DFT results

revPBE predicts that LaPdBi in F-43m has an elastic modulus C33 of 114 GPa, an elastic modulus C44 of 26.9 GPa and an elastic modulus C66 of 26.9 GPa.
HLE16 gives C20H18 in C2 a calculated minimum direct band gap of 3.451 eV.
r2SCAN+U gives Sr2MnO3F in P4/nmm an electron effective mass in the ab plane of 0.89 m_0.
r2SCAN+rVV10 predicts that the 237Np Mössbauer spectrum of Ba2NpSe2S2 in I4/mmm has an isomeric shift of Np referred to NpAl2 of -7 mm/s.
DFT (r2SCAN) gives L12 Ni3Cu a largest local moment of 0.62 Bohr magnetons, a net magnetization of 0.47 T, an absolute value of the spin polarization at E_F of 62 % and a FM stabilisation energy against the most favourable competing order of 52 meV per magnetic atom.
r2SCAN+rVV10 gives Rb3Sm2ErTe6 in C2/m a hole effective mass along a of 0.38 m_0, a hole effective mass along the b axis of 0.38 m_0 and an effective mass of holes along c* of 2.5 m_0.
DFT (r2SCAN) predicts that a neutral Al vacancy in Nb3Al2C in P4132 (Al-rich) has an unrelaxed defect formation energy of 3.27 eV and a change in total magnetization of 0.0 Bohr magnetons.
DFT (r2SCAN) predicts that a neutral Ca vacancy in Ca3ZnAl3Ge2 in P-62m (27 atoms per supercell) has an avg. 1NN radial relaxation around the defect (+ outward, − inward) of -0.056 Å and a max. displacement of host atoms of 0.154 Å.